Simulation summary

| compound | space group | theory | result |
|---|---|---|---|
| BaHf$_4$(PO$_4$)$_6$ | R-3, no. 148 | DFT-r2SCAN | u$_{rms}$ of O along c at 298 K 0.109 Å; square root of the mean-square displacement (MSD) of O along an axis normal to c at 298 K 0.110 Å |
| ZnV$_2$O$_6$ | P-1, no. 2 | DFT-r2SCAN | √⟨u_a²⟩ of O at 298 K 0.092 Å; rms displacement u$_{rms}$ of O along [010] at T = 298 K 0.089 Å; u$_{rms}$ of O along c at 298 K 0.089 Å |